DFT results

CsRbNaAs (P6₃mc, No. 186), P = 1 GPa; r²SCAN (remark: doubtful: two programs disagree under PBEsol); hole mass (harmonic mean over directions) 1.176 m_e
SrCaMgH₆ (P3m1, No. 156), 1/1 superlattice; r²SCAN; hole mass (harmonic mean over directions) 0.490 m_e